Task: estimate the r2SCAN+rVV10 with HSE06 band edges result for trigonal MgO2H2(0001) with a trigonal TiTe2(0001) overlayer (remark: this method failed a lab check: a barrier's change between two metals on one substrate).
Answer: Schottky barrier Φ_n 5.55 eV and Schottky barrier Φ_p 0.994 eV

Task: estimate the r2SCAN+rVV10 with HSE06 band edges result for the Pt3Sn(111)/BaO-terminated BaZrO3(001) (cubic perovskite type) interface.
Answer: Schottky barrier Φ_n 2.43 eV

Task: estimate the r2SCAN+rVV10 with HSE06 band edges result for orthorhombic SrZrO3(101) with a cubic Ir(100) overlayer, fit 2 (remark: this method failed a lab check: a barrier's change between two metals on one substrate).
Answer: Schottky barrier Φ_n 2.46 eV and Schottky barrier Φ_p 2.84 eV

Task: estimate the r2SCAN+rVV10 with HSE06 band edges result for tetragonal HfSiO4(110) with a cubic NbN(100) overlayer (remark: this method failed a lab check: a barrier's change between two metals on one substrate).
Answer: Schottky barrier Φ_n 1.70 eV and Schottky barrier Φ_p 5.59 eV

Q: What does r2SCAN with HSE06 band edges give for a RhSi/Si(001) Schottky junction, with P segregation (remark: this method failed its lab check)?
A: The Schottky barrier Φ_n is 0.55 eV and the Schottky barrier Φ_p is 0.57 eV.

Q: What does r2SCAN+rVV10 with HSE06 band edges give for Fm-3m Au(111) on I-4 ZnAl2Se4(001) (remark: this method failed a lab check: a barrier's change between two metals on one substrate)?
A: The Schottky barrier Φ_n is 1.92 eV and the Schottky barrier Φ_p is 1.31 eV.

Q: What does r2SCAN+rVV10 with HSE06 band edges give for orthorhombic FeP2(010) with an orthorhombic TiSi(001) overlayer (remark: this method failed a lab check: a barrier's change between two metals on one substrate)?
A: The Schottky barrier Φ_n is 0.321 eV and the Schottky barrier Φ_p is 1.29 eV.

Q: What does r2SCAN+rVV10 with HSE06 band edges give for Im-3m Nb(100) on P63mc GaN(10-10) (remark: this method failed a lab check: a barrier's change between two metals on one substrate)?
A: The Schottky barrier Φ_n is 0.630 eV and the Schottky barrier Φ_p is 2.57 eV.
As measured, Nb on GaN has a Schottky barrier for electrons of 0.63 eV (n-type, ideality factor 1.5).

Task: estimate the r2SCAN with HSE06 band edges result for a Mo2N/Si(110) Schottky junction (remark: this method failed its lab check).
Answer: Schottky barrier Φ_n 0.60 eV and Schottky barrier Φ_p 0.52 eV

Task: estimate the r2SCAN+rVV10 with HSE06 band edges result for C2/c Cu6Sn5(110) on Pnma LaAsTe(100) (remark: this method failed a lab check: a barrier's change between two metals on one substrate).
Answer: Schottky barrier Φ_n 0.20 eV

Q: What does r2SCAN+rVV10 with HSE06 band edges give for NiAl(110) on BeO(11−20) (wurtzite structure)?
A: The Schottky barrier Φ_n is 5.09 eV.

Task: estimate the r2SCAN+rVV10 with HSE06 band edges result for cubic CdTe(110) with a hexagonal Ti(10-10) overlayer (remark: this method failed a lab check: a barrier's change between two metals on one substrate).
Answer: Schottky barrier Φ_n -0.13 eV and Schottky barrier Φ_p 1.42 eV
In the lab, Ti on CdTe shows a Schottky barrier for holes of 1.15 eV.

Q: What does r2SCAN+rVV10 with HSE06 band edges give for Pd(111) on Y2SiO5(−111) (X2 oxyorthosilicate structure)?
A: The Schottky barrier Φ_n is 3.71 eV.

Task: estimate the r2SCAN+rVV10 with HSE06 band edges result for rhombohedral CuInO2(11-20) with a tetragonal MoO2(100) overlayer (remark: this method failed a lab check: a barrier's change between two metals on one substrate).
Answer: Schottky barrier Φ_n 0.66 eV and Schottky barrier Φ_p 1.02 eV

Q: What does r2SCAN+rVV10 with HSE06 band edges give for rhombohedral Ag3AsS3(11-20) with a cubic Cu(111) overlayer (remark: this method failed a lab check: a barrier's change between two metals on one substrate)?
A: The Schottky barrier Φ_n is 0.86 eV and the Schottky barrier Φ_p is 0.92 eV.

Task: estimate the r2SCAN+rVV10 with HSE06 band edges result for the monolayer MoSSe (Se side down)/Pd(110) interface (remark: this method failed a lab check: a barrier's change between two contacts, against spectra).
Answer: Schottky barrier Φ_n 1.12 eV and Schottky barrier Φ_p 0.830 eV

Task: estimate the r2SCAN+rVV10 with HSE06 band edges result for tetragonal La2O2Te(101) with a cubic Pd(100) overlayer (remark: this method failed a lab check: a barrier's change between two metals on one substrate).
Answer: Schottky barrier Φ_n 1.41 eV and Schottky barrier Φ_p 1.20 eV

Task: estimate the r2SCAN+rVV10 with HSE06 band edges result for P213 CoSi(100) on Fm-3m CaO(100) (remark: this method failed a lab check: a barrier's change between two metals on one substrate).
Answer: Schottky barrier Φ_n 2.05 eV and Schottky barrier Φ_p 3.26 eV

Task: estimate the r2SCAN+rVV10 with HSE06 band edges result for Rh(001) on Ga2O3(11−20) (corundum structure).
Answer: Schottky barrier Φ_n 1.15 eV

Q: What does r2SCAN+rVV10 with HSE06 band edges give for the monolayer ZrSe2/TaS2 interface (remark: this method failed a lab check: a barrier's change between two contacts, against spectra)?
A: The Schottky barrier Φ_n is 0.985 eV and the Schottky barrier Φ_p is 0.057 eV.

Q: What does r2SCAN+rVV10 with HSE06 band edges give for P63/mmc Sr(0001) on I-42m Cu2HgGeS4(110) (remark: this method failed a lab check: a barrier's change between two metals on one substrate)?
A: The Schottky barrier Φ_n is 0.48 eV and the Schottky barrier Φ_p is 0.60 eV.

Q: What does r2SCAN with HSE06 band edges give for a TiFe2Ga/α-Ga2O3(0001) Schottky junction (remark: this method failed its lab check)?
A: The Schottky barrier Φ_n is 0.08 eV and the Schottky barrier Φ_p is 4.54 eV.

Q: What does r2SCAN+rVV10 with HSE06 band edges give for cubic ZnGa2O4(110) with a cubic ScPt(110) overlayer (remark: this method failed a lab check: a barrier's change between two metals on one substrate)?
A: The Schottky barrier Φ_n is 0.87 eV and the Schottky barrier Φ_p is 3.55 eV.

Q: What does r2SCAN+rVV10 with HSE06 band edges give for cubic Bi4Ge3O12(110) with a tetragonal Pt2Si(101) overlayer, fit 2 (remark: this method failed a lab check: a barrier's change between two metals on one substrate)?
A: The Schottky barrier Φ_n is 2.69 eV and the Schottky barrier Φ_p is 1.89 eV.

Task: estimate the r2SCAN+rVV10 with HSE06 band edges result for InSe(0001) (P-6m2) with a cubic LaS(100) overlayer (remark: this method failed a lab check: a barrier's change between two metals on one substrate).
Answer: Schottky barrier Φ_n 0.00565 eV and Schottky barrier Φ_p 1.10 eV

Q: What does r2SCAN+rVV10 with HSE06 band edges give for Pm-3n Nb3Te(111) on R-3 MgPSe3(0001) (remark: this method failed a lab check: a barrier's change between two metals on one substrate)?
A: The Schottky barrier Φ_n is 1.22 eV and the Schottky barrier Φ_p is 1.79 eV.

Task: estimate the r2SCAN with HSE06 band edges result for a TiAl/GaSb(001) Schottky junction (remark: this method failed a lab check: a barrier's change between two contacts on one III–V crystal; this method failed a lab check: a barrier's change between two nitrides or other such compounds on Si or Ge).
Answer: Schottky barrier Φ_n 0.28 eV and Schottky barrier Φ_p 0.26 eV

Task: estimate the r2SCAN with HSE06 band edges result for a Fe2CuGe2/6H-SiC(0001) Schottky junction (remark: this method failed its lab check).
Answer: Schottky barrier Φ_n 0.67 eV and Schottky barrier Φ_p 2.24 eV

Task: estimate the r2SCAN+rVV10 with HSE06 band edges result for tetragonal Cu2ZnGeS4(001) with an orthorhombic CuSe2(010) overlayer (remark: this method failed a lab check: a barrier's change between two metals on one substrate).
Answer: Schottky barrier Φ_n 1.16 eV and Schottky barrier Φ_p 0.500 eV

Q: What does r2SCAN+rVV10 with HSE06 band edges give for cubic Rb2TeCl6(111) with a cubic Pd(111) overlayer (remark: this method failed a lab check: a barrier's change between two metals on one substrate)?
A: The Schottky barrier Φ_n is 0.910 eV and the Schottky barrier Φ_p is 2.16 eV.

Q: What does r2SCAN+rVV10 with HSE06 band edges give for orthorhombic BaGeO3(001) with a tetragonal Gd2BiO2(103) overlayer (remark: this method failed a lab check: a barrier's change between two metals on one substrate; 4f levels left out)?
A: The Schottky barrier Φ_n is 0.06 eV and the Schottky barrier Φ_p is 5.44 eV.

Task: estimate the r2SCAN+rVV10 with HSE06 band edges result for tetragonal Ba2OTe(001) with a cubic HoTl(110) overlayer (remark: this method failed a lab check: a barrier's change between two metals on one substrate; 4f levels left out).
Answer: Schottky barrier Φ_n 0.56 eV and Schottky barrier Φ_p 1.86 eV